First-principles data

compound & symmetry & method & result \\
\hline
CrCo2GaC & P4/mmm & r2SCAN & cell volume 54.21 Å³; number of atoms in the cell 5 \\
triclinic Ca2Se3 & P-1 & PET-OMAD-S (machine-learned potential) & unit cell volume (5 atoms) 127.7 Å³ \\
rhombohedral Li4BeN2 & R-3m & r2SCAN+rVV10 & cell volume (hexagonal axes) 192.8 Å³; number of atoms in the cell 21 \\
hexagonal HfAuAl & P-62m & r2SCAN & unit cell volume 162.7 Å³; number of atoms in the cell 9 \\
orthorhombic Y3CoGe2 & Pnma & r2SCAN & cell volume V 535.0 Å³; number of atoms in the cell 24; volume per atom 22.29 Å³ \\
B20 MnSi & P213 & r2SCAN+D4 & unit-cell volume (8 atoms) 93.68 Å³ \\
Na3BS3 & Cc & PBE & cell volume V 641.2 Å³; number of formula units Z 4 \\
Sr2NiGa7 & P-4m2 & r2SCAN & unit cell volume (Z = 1) 199.0 Å³ \\
rhombohedral CsPt2Se3 & R-3m & r2SCAN+rVV10 & unit cell volume (hexagonal axes, 36 atoms) 1003 Å³ \\
trigonal Lu2HgTe4 & P-3m1 & r2SCAN+rVV10 & unit cell volume 477.5 Å³; number of formula units Z 2; volume per atom 34.11 Å³ \\
TiVMnCo & P4mm & PET-OMat-S (machine-learned potential) & unit-cell volume 49.96 Å³; number of formula units Z 1 \\
hexagonal Pd3Pt3BBi2 & P-62m & r2SCAN & volume of the unit cell 149.8 Å³; number of atoms in the cell 9; volume per atom 16.65 Å³ \\